Calculated properties

Pt10SnPb (Pmmm), 1 + 1 superlattice | r²SCAN | mean distance from Pb to its 12 nearest neighbours 2.878 Å